Task: estimate the DFT-r2SCAN result for ZrCuGa2 in P4/mmm.
Answer: average partial charge on zirconium by Bader partitioning 1.37 e, average partial charge on copper by Bader partitioning -0.47 e and average partial charge on gallium by Bader partitioning -0.45 e

Task: estimate the DFT-r2SCAN result for Ba2Ti6O11N2 in #8.
Answer: average partial charge on barium by Bader partitioning 1.62 e, average partial charge on titanium by Bader partitioning 2.25 e, average partial charge on oxygen by Bader partitioning -1.26 e and average partial charge on nitrogen by Bader partitioning -1.47 e